Calculated properties

Compound, Symmetry, Functional, Remark, Result
Y2HfN2, C2/m, BEEF-vdW, -, cell volume (Z = 2) 167.3 Å³
FrHg3Cl7, C2/m, r2SCAN+rVV10, -, cell volume 618.2 Å³; number of atoms in the cell 22
CsCrI3, P6_3/mmc, DFT-PBEsol, -, cell volume 369.2 Å³; number of atoms in the cell 10
TiRuAl2, F-43m, DFT-PBEsol, -, cell volume 227.2 Å³; number of atoms in the cell 16
Cd2SSe, P-4m2, revPBE, -, cell volume 116.5 Å³; number of atoms in the cell 4
AgAlTe2, Pmn21, DFT-PBEsol, -, cell volume 241.1 Å³; number of formula units Z 2
Cs5AuSn4, I-4, DFT (r2SCAN), -, cell volume (Z = 2) 988.4 Å³
Fe3NiSb4, P2/m, DFT-PBEsol, doubtful, cell volume (Z = 1) 133.8 Å³
Na2CN2, C2/m, DFT-PBEsol, -, cell volume (10 atoms) 128.5 Å³
Ca2Al5F19, P21/m, DFT (r2SCAN), -, cell volume 1162 Å³; number of formula units Z 4; volume per atom 11.17 Å³
Tl4PuSe4, C2/m, r2SCAN+rVV10, -, cell volume 541.4 Å³; number of formula units Z 2; volume per atom 30.08 Å³
Bi2Si2O7, C2/m, DFT (r2SCAN), -, cell volume 306.0 Å³; number of formula units Z 2
cubic perovskite KBiO3, -, PET-OMat-S (machine-learned potential), -, cell volume 78.94 Å³; number of formula units Z 1
PtGe6S2Se5, C2/m, DFT-PBEsol, -, cell volume 578.3 Å³; number of atoms in the cell 28
Al2Ga2PAs2Sb, P1, DFT-PBEsol, -, cell volume (8 atoms) 187.9 Å³
Nb3Pt3Ge2Si, P-62m, DFT-PBEsol, -, cell volume (Z = 1) 139.0 Å³
Ir2Sb5As, C2/m, DFT (r2SCAN), -, cell volume (32 atoms) 780.2 Å³
CaCu2Zn2B, P4/mmm, DFT (r2SCAN), -, cell volume 89.72 Å³; number of formula units Z 1
AlGaO2Cl2, Pmm2, rVV10, -, cell volume 94.57 Å³; number of formula units Z 1; volume per atom 15.76 Å³
Y5BiSc2O12, P1, DFT (r2SCAN), -, cell volume (Z = 1) 287.9 Å³; volume per atom 14.40 Å³
Ir3Co4, Imm2, DFT-PBEsol, not the ground state, cell volume 168.5 Å³; number of atoms in the cell 14
Na2SiH6, Fm-3m, DFT (r2SCAN), -, cell volume (36 atoms) 351.7 Å³
BeAg2F4, I-42m, PET-MAD-S 1.6 (machine-learned potential), -, cell volume (Z = 2) 190.6 Å³
Zr6AlGaN2, Amm2, SevenNet-0 (machine-learned potential), -, cell volume (20 atoms) 349.7 Å³